With DFT (r2SCAN), we obtain for TiMoMn₄ [F4̄3m] a unit cell volume of 294.1 Å³ and a number of formula units Z of 4.

With r²SCAN+U, we obtain for CuFe2TiO6 [P1] a unit cell volume of 102.6 Å³ and a number of atoms in the cell of 10.

Calculations on M-LiTa₃O₈ with r²SCAN+rVV10 yield a unit cell volume of 542.9 Å³ and a number of atoms in the cell of 48.

Calculations on VWP₂ [Pmc2₁] with r²SCAN+SOC yield a unit cell volume of 111.6 Å³ and a number of formula units Z of 2.